Calculated properties

When CsGe8H [P21/m] (wavelength: 193) is calculated with HSE06 with independent particles, at long wavelengths, the zero-frequency refractive index n(0) from HSE06 bands in the IPA is 3.45 and the long-wavelength birefringence in the independent-particle approximation with HSE06 bands is 0.219.